r²SCAN run on NaCuMgTe₂ (space group #156) finished: unit-cell volume = 136.0 Å³, number of formula units Z = 1
mBEEF run on LaRhGe₃ (space group #107) finished: unit-cell volume (10 atoms) = 194.5 Å³
r²SCAN run on Sr₆InGa₂ (space group #71) finished: volume of the unit cell = 1390 Å³, number of atoms in the cell = 36
r²SCAN run on Ti₃C (space group #71) finished: unit cell volume (Z = 2) = 116.8 Å³, volume per atom = 14.60 Å³